First-principles data

Q: What does r²SCAN+rVV10 give for amorphous Si–Al–Ca–O–N (26.4 at.% Si, 7 at.% Al, 5.4 at.% Ca, 45.9 at.% O and 15.3 at.% N) (remark: a learned potential made the glass; this method failed its lab check; its conductivities tend to be low)?
A: The Allen-Feldman thermal conductivity at 600 K is 1.27 W/(m·K).

Task: estimate the r²SCAN+rVV10 result for amorphous Al–Si–Hf–Zr–O (13.9 at.% Al, 11.1 at.% Si, 7.5 at.% Hf, 3.2 at.% Zr and 64.3 at.% O) (remark: a learned potential made the glass; this method failed its lab check; its conductivities tend to be low).
Answer: Allen-Feldman thermal conductivity at 100 K 0.381 W/(m·K), Allen-Feldman thermal conductivity at 150 K 0.559 W/(m·K), Allen-Feldman thermal conductivity at 200 K 0.693 W/(m·K), Allen-Feldman thermal conductivity at 250 K 0.793 W/(m·K), Allen-Feldman thermal conductivity at 400 K 0.963 W/(m·K) and Allen-Feldman thermal conductivity at 500 K 1.02 W/(m·K)

Task: estimate the r²SCAN+rVV10 result for amorphous SiAsSe (atomic ratio Si:As:Se = 13:31:56) (remark: a learned potential made the glass; this method failed its lab check; its conductivities tend to be low).
Answer: Allen-Feldman thermal conductivity at 100 K 0.125 W/(m·K), Allen-Feldman thermal conductivity at 150 K 0.133 W/(m·K), Allen-Feldman thermal conductivity at 200 K 0.137 W/(m·K), Allen-Feldman thermal conductivity at 250 K 0.139 W/(m·K), Allen-Feldman thermal conductivity at 400 K 0.141 W/(m·K) and Allen-Feldman thermal conductivity at 500 K 0.142 W/(m·K)

Task: estimate the r²SCAN+rVV10 result for amorphous Al–Ti–Mg–O (28.2 at.% Al, 7.5 at.% Ti, 3.5 at.% Mg and 60.8 at.% O) (remark: a learned potential made the glass; this method failed its lab check; its conductivities tend to be low).
Answer: Allen-Feldman thermal conductivity at 100 K 0.553 W/(m·K), Allen-Feldman thermal conductivity at 150 K 0.870 W/(m·K), Allen-Feldman thermal conductivity at 200 K 1.11 W/(m·K), Allen-Feldman thermal conductivity at 250 K 1.29 W/(m·K), Allen-Feldman thermal conductivity at 400 K 1.58 W/(m·K) and Allen-Feldman thermal conductivity at 500 K 1.68 W/(m·K)

Q: What does r²SCAN+rVV10 give for amorphous InGeSe (atomic ratio In:Ge:Se = 8:20:72) (remark: a learned potential made the glass; this method failed its lab check; its conductivities tend to be low)?
A: The Allen-Feldman thermal conductivity at 600 K is 0.145 W/(m·K).

Task: estimate the r²SCAN+rVV10 result for amorphous Ga₂₂.₈In₁₇.₂O₆₀ (remark: a learned potential made the glass; this method failed its lab check; its conductivities tend to be low).
Answer: Allen-Feldman thermal conductivity at 600 K 0.936 W/(m·K)

Task: estimate the r²SCAN+rVV10 result for amorphous Si–Mg–Ge–O (23.6 at.% Si, 7.1 at.% Mg, 5 at.% Ge and 64.3 at.% O) (remark: a learned potential made the glass; the cells have voids; this method failed its lab check; its conductivities tend to be low).
Answer: Allen-Feldman thermal conductivity at 600 K 1.01 W/(m·K)

Task: estimate the r²SCAN+rVV10 result for amorphous Zr–Mg–O (22.2 at.% Zr, 16.7 at.% Mg and 61.1 at.% O) (remark: a learned potential made the glass; this method failed its lab check; its conductivities tend to be low).
Answer: Allen-Feldman thermal conductivity at 100 K 0.488 W/(m·K), Allen-Feldman thermal conductivity at 150 K 0.713 W/(m·K), Allen-Feldman thermal conductivity at 200 K 0.874 W/(m·K), Allen-Feldman thermal conductivity at 250 K 0.984 W/(m·K), Allen-Feldman thermal conductivity at 400 K 1.15 W/(m·K) and Allen-Feldman thermal conductivity at 500 K 1.20 W/(m·K)

Task: estimate the r²SCAN+rVV10 result for amorphous Hf–Ti–Al–Zr–O (14.4 at.% Hf, 10.6 at.% Ti, 5.1 at.% Al, 4.1 at.% Zr and 65.8 at.% O) (remark: a learned potential made the glass; this method failed its lab check; its conductivities tend to be low).
Answer: Allen-Feldman thermal conductivity at 600 K 1.12 W/(m·K)

Q: What does r²SCAN+rVV10 give for amorphous SiSe (atomic ratio Si:Se = 24:76) (remark: a learned potential made the glass; this method failed its lab check; its conductivities tend to be low)?
A: The Allen-Feldman thermal conductivity at 600 K is 0.144 W/(m·K).

Task: estimate the r²SCAN+rVV10 result for amorphous Si61La39 oxynitride with 20% N (remark: a learned potential made the glass; this method failed its lab check; its conductivities tend to be low).
Answer: Allen-Feldman thermal conductivity at 100 K 0.349 W/(m·K), Allen-Feldman thermal conductivity at 150 K 0.467 W/(m·K), Allen-Feldman thermal conductivity at 200 K 0.551 W/(m·K), Allen-Feldman thermal conductivity at 250 K 0.612 W/(m·K), Allen-Feldman thermal conductivity at 400 K 0.718 W/(m·K) and Allen-Feldman thermal conductivity at 500 K 0.756 W/(m·K)

Q: What does r²SCAN+rVV10 give for amorphous GeTeSe (atomic ratio Ge:Te:Se = 34:37:29) (remark: a learned potential made the glass; this method failed its lab check; its conductivities tend to be low)?
A: The Allen-Feldman thermal conductivity at 100 K is 0.131 W/(m·K), the Allen-Feldman thermal conductivity at 150 K is 0.137 W/(m·K), the Allen-Feldman thermal conductivity at 200 K is 0.140 W/(m·K), the Allen-Feldman thermal conductivity at 250 K is 0.141 W/(m·K), the Allen-Feldman thermal conductivity at 400 K is 0.142 W/(m·K) and the Allen-Feldman thermal conductivity at 500 K is 0.143 W/(m·K).

Q: What does r²SCAN+rVV10 give for amorphous Sn52Ga24Zn24 oxide (remark: a learned potential made the glass; this method failed its lab check; its conductivities tend to be low)?
A: The Allen-Feldman thermal conductivity at 100 K is 0.445 W/(m·K), the Allen-Feldman thermal conductivity at 150 K is 0.594 W/(m·K), the Allen-Feldman thermal conductivity at 200 K is 0.696 W/(m·K), the Allen-Feldman thermal conductivity at 250 K is 0.766 W/(m·K), the Allen-Feldman thermal conductivity at 400 K is 0.876 W/(m·K) and the Allen-Feldman thermal conductivity at 500 K is 0.909 W/(m·K).

Task: estimate the r²SCAN+rVV10 result for amorphous InGeAsSe (atomic ratio In:Ge:As:Se = 16:19:5:60) (remark: a learned potential made the glass; this method failed its lab check; its conductivities tend to be low).
Answer: Allen-Feldman thermal conductivity at 600 K 0.179 W/(m·K)

Task: estimate the r²SCAN+rVV10 result for amorphous SbTeS (atomic ratio Sb:Te:S = 33:31:36) (remark: a learned potential made the glass; this method failed its lab check; its conductivities tend to be low).
Answer: Allen-Feldman thermal conductivity at 600 K 0.167 W/(m·K)

Task: estimate the r²SCAN+rVV10 result for amorphous Si–Y–O–N (25.4 at.% Si, 16.2 at.% Y, 25.1 at.% O and 33.3 at.% N) (remark: a learned potential made the glass; this method failed its lab check; its conductivities tend to be low).
Answer: Allen-Feldman thermal conductivity at 600 K 1.02 W/(m·K)

Task: estimate the r²SCAN+rVV10 result for amorphous Si–P–Ba–O (18.2 at.% Si, 9.7 at.% P, 5.7 at.% Ba and 66.4 at.% O) (remark: a learned potential made the glass; this method failed its lab check; its conductivities tend to be low).
Answer: Allen-Feldman thermal conductivity at 100 K 0.313 W/(m·K), Allen-Feldman thermal conductivity at 150 K 0.409 W/(m·K), Allen-Feldman thermal conductivity at 200 K 0.478 W/(m·K), Allen-Feldman thermal conductivity at 250 K 0.529 W/(m·K), Allen-Feldman thermal conductivity at 400 K 0.627 W/(m·K) and Allen-Feldman thermal conductivity at 500 K 0.665 W/(m·K)

Q: What does r²SCAN+rVV10 give for amorphous La–Sr–Zr–Hf–O (16.3 at.% La, 14.3 at.% Sr, 6.9 at.% Zr, 3.3 at.% Hf and 59.2 at.% O) (remark: a learned potential made the glass; this method failed its lab check; its conductivities tend to be low)?
A: The Allen-Feldman thermal conductivity at 100 K is 0.421 W/(m·K), the Allen-Feldman thermal conductivity at 150 K is 0.544 W/(m·K), the Allen-Feldman thermal conductivity at 200 K is 0.624 W/(m·K), the Allen-Feldman thermal conductivity at 250 K is 0.676 W/(m·K), the Allen-Feldman thermal conductivity at 400 K is 0.752 W/(m·K) and the Allen-Feldman thermal conductivity at 500 K is 0.773 W/(m·K).

Task: estimate the r²SCAN+rVV10 result for amorphous In–Zn–Sn–Ge–O (11.7 at.% In, 11.3 at.% Zn, 10.5 at.% Sn, 5.5 at.% Ge and 60.9 at.% O) (remark: a learned potential made the glass; this method failed its lab check; its conductivities tend to be low).
Answer: Allen-Feldman thermal conductivity at 600 K 0.839 W/(m·K)

Q: What does r²SCAN+rVV10 give for amorphous Si–Zr–O–N (34.5 at.% Si, 6.6 at.% Zr, 12.4 at.% O and 46.5 at.% N) (remark: a learned potential made the glass; this method failed its lab check; its conductivities tend to be low)?
A: The Allen-Feldman thermal conductivity at 100 K is 0.416 W/(m·K), the Allen-Feldman thermal conductivity at 150 K is 0.652 W/(m·K), the Allen-Feldman thermal conductivity at 200 K is 0.837 W/(m·K), the Allen-Feldman thermal conductivity at 250 K is 0.977 W/(m·K), the Allen-Feldman thermal conductivity at 400 K is 1.23 W/(m·K) and the Allen-Feldman thermal conductivity at 500 K is 1.32 W/(m·K).

Task: estimate the r²SCAN+rVV10 result for amorphous In–Hf–Zr–O (18.2 at.% In, 9.5 at.% Hf, 8.7 at.% Zr and 63.6 at.% O) (remark: a learned potential made the glass; this method failed its lab check; its conductivities tend to be low).
Answer: Allen-Feldman thermal conductivity at 100 K 0.443 W/(m·K), Allen-Feldman thermal conductivity at 150 K 0.604 W/(m·K), Allen-Feldman thermal conductivity at 200 K 0.721 W/(m·K), Allen-Feldman thermal conductivity at 250 K 0.803 W/(m·K), Allen-Feldman thermal conductivity at 400 K 0.930 W/(m·K) and Allen-Feldman thermal conductivity at 500 K 0.968 W/(m·K)

Q: What does r²SCAN+rVV10 give for amorphous Al–La–Ta–O (23.4 at.% Al, 13.3 at.% La, 2.3 at.% Ta and 60.9 at.% O) (remark: a learned potential made the glass; this method failed its lab check; its conductivities tend to be low)?
A: The Allen-Feldman thermal conductivity at 600 K is 0.987 W/(m·K).

Task: estimate the r²SCAN+rVV10 result for amorphous Al–Hf–O–N (28.9 at.% Al, 12.4 at.% Hf, 39.9 at.% O and 18.8 at.% N) (remark: a learned potential made the glass; this method failed its lab check; its conductivities tend to be low).
Answer: Allen-Feldman thermal conductivity at 100 K 0.377 W/(m·K), Allen-Feldman thermal conductivity at 150 K 0.584 W/(m·K), Allen-Feldman thermal conductivity at 200 K 0.752 W/(m·K), Allen-Feldman thermal conductivity at 250 K 0.879 W/(m·K), Allen-Feldman thermal conductivity at 400 K 1.10 W/(m·K) and Allen-Feldman thermal conductivity at 500 K 1.17 W/(m·K)

Q: What does r²SCAN+rVV10 give for amorphous Al–La–O (35.6 at.% Al, 4.4 at.% La and 60 at.% O) (remark: a learned potential made the glass; this method failed its lab check; its conductivities tend to be low)?
A: The Allen-Feldman thermal conductivity at 100 K is 0.479 W/(m·K), the Allen-Feldman thermal conductivity at 150 K is 0.760 W/(m·K), the Allen-Feldman thermal conductivity at 200 K is 0.978 W/(m·K), the Allen-Feldman thermal conductivity at 250 K is 1.14 W/(m·K), the Allen-Feldman thermal conductivity at 400 K is 1.41 W/(m·K) and the Allen-Feldman thermal conductivity at 500 K is 1.50 W/(m·K).